Computed values

- CdCN2 [R-3m]: PET-OMAD-S (machine-learned potential) unit cell volume (hexagonal axes) 156.6 Å³, number of atoms in the cell 12